Calculated properties

formula; symmetry; functional; result
HfZr2C3; Immm, no. 71; r²SCAN; "cell volume 154.6 Å³; number of atoms in the cell 12"
PtCuGa4; P4/mmm, no. 123; LAK; "cell volume 104.2 Å³; number of atoms in the cell 6"
In5As3Se3; Cm, no. 8; r²SCAN+rVV10; "cell volume 630.1 Å³; number of formula units Z 2; volume per atom 28.64 Å³"
CaLaGa2; Fm-3m, no. 225; r²SCAN; cell volume (16 atoms) 410.9 Å³
wolframite-type MnReO4; P2/c; PBE+U; "cell volume (12 atoms) 142.6 Å³; volume per atom 11.88 Å³"
Ni2TiGe; P6_3/mmc, no. 194; r²SCAN; "cell volume (8 atoms) 103.3 Å³; volume per atom 12.91 Å³"
Pt6GeSi2; P31m, no. 157; r²SCAN+rVV10; "cell volume 135.1 Å³; number of formula units Z 1"
TaAs2; C2/m, no. 12; MACE-MPA-0+D3(BJ) (machine-learned potential); "cell volume 211.7 Å³; number of atoms in the cell 12"
UZrN2; R-3m, no. 166; r²SCAN; "cell volume (hexagonal axes) 160.2 Å³; number of formula units Z 3"
CoPtNi; P3m1, no. 156; PET-OMat-S (machine-learned potential); "cell volume 38.29 Å³; number of formula units Z 1; volume per atom 12.76 Å³"
MgCdZn2O4; P3m1, no. 156; r²SCAN; "cell volume 206.6 Å³; number of formula units Z 2"
Hf2Sn3Ta2O12; R3m, no. 160; r²SCAN+rVV10; "cell volume (hexagonal axes) 802.0 Å³; number of formula units Z 3"
Sc5Ga3; I4/mcm; r²SCAN+rVV10; "cell volume (32 atoms) 659.8 Å³; volume per atom 20.62 Å³"
W2Mo2S3Se5; Pm, no. 6; GFN1-xTB (tight binding); "cell volume 221.9 Å³; number of formula units Z 1"
PdSbAs; Pmn21; r²SCAN; "cell volume (6 atoms) 127.9 Å³; volume per atom 21.32 Å³"
CuHgMnF6; P-31c; PBE+U; "cell volume 257.2 Å³; number of atoms in the cell 18; volume per atom 14.29 Å³"
BeAl2SiO6; Pnma, no. 62; r²SCAN+rVV10; "cell volume 318.8 Å³; number of atoms in the cell 40"
TiMo; Pmmn, no. 59; GGA-PBEsol; "cell volume 249.1 Å³; number of atoms in the cell 16"
wurtzite GaP; P6_3mc, no. 186; r²SCAN; cell volume (Z = 2) 81.00 Å³
LaCo2B6; Immm; r²SCAN; cell volume (Z = 2) 166.5 Å³
LiAuWCl6; R3, no. 146; rev-vdW-DF2; "cell volume (hexagonal axes) 606.4 Å³; number of atoms in the cell 27"
BaBiS2I; P212121; r²SCAN; "cell volume 673.2 Å³; number of atoms in the cell 20"
Ru5Pt; Pmmn, no. 59; GGA-PBEsol; "cell volume 163.0 Å³; number of formula units Z 2"
RbTl2SeF; P2_1/m, no. 11; r²SCAN+rVV10; cell volume (Z = 2) 293.4 Å³
stannite-type Cu2ZnGeS4; -; r²SCANh; "cell volume 296.4 Å³; number of formula units Z 2"
In3GaAs3Bi; Amm2, no. 38; GGA-PBEsol; cell volume (Z = 2) 465.1 Å³
Mg2Cd3S3Te2; R3m, no. 160; HSE; cell volume (hexagonal axes, 30 atoms) 847.9 Å³
SrIn2As2; P63/mmc; r²SCAN+rVV10; cell volume (10 atoms) 280.9 Å³
Li5Sr2Ag5; Pmmm, no. 47; r²SCAN; "cell volume (12 atoms) 259.0 Å³; volume per atom 21.58 Å³"
ScCo2Al2; I4/mmm, no. 139; r²SCAN; "cell volume (10 atoms) 150.5 Å³; volume per atom 15.05 Å³"
CsSnTe3; P-1, no. 2; DFT-LDA; "cell volume 385.2 Å³; number of formula units Z 2"
BaTl2MoWO8; R3m, no. 160; HSE; cell volume (hexagonal axes, Z = 3) 730.8 Å³